DFT results

L11 CuNi | EAM (force field) | unit cell volume (hexagonal axes, 6 atoms) 68.44 Å³ | volume per atom 11.41 Å³
ScInCO (P63mc) | PBEsol | cell volume V (8 atoms) 109.0 Å³
monoclinic AlBGaInP₄ (Pm) | r2SCAN | unit-cell volume (Z = 1) 154.3 Å³
trigonal IrTiZn (P-3m1) | r2SCAN | volume of the conventional unit cell (6 atoms) 87.18 Å³ | volume per atom 14.53 Å³
trigonal CSi₂ (P3m1) | LAK | volume of the unit cell (6 atoms) 78.84 Å³
orthorhombic AuPd₂ (Immm) | EAM (force field) | cell volume 92.75 Å³ | number of atoms in the cell 6
orthorhombic lead(II) zirconate (Pnma) | r2SCAN+rVV10 | unit cell volume (Z = 4) 280.0 Å³
B1 potassium fluoride | r2SCAN+rVV10 | unit cell volume (Z = 4) 147.2 Å³
rhombohedral C₅MoSi₃W (R3m) | r2SCAN | unit-cell volume (hexagonal axes, 30 atoms) 341.2 Å³
triclinic AlFS (P-1) | rev-vdW-DF2 | unit-cell volume (Z = 2) 101.8 Å³
Rb2MoOCl5 (I4mm) | PBEsol | conventional cell volume 478.0 Å³ | number of formula units Z 2
BaPbTe2 (P4/mmm) | PBEsol | unit cell volume (Z = 1) 151.5 Å³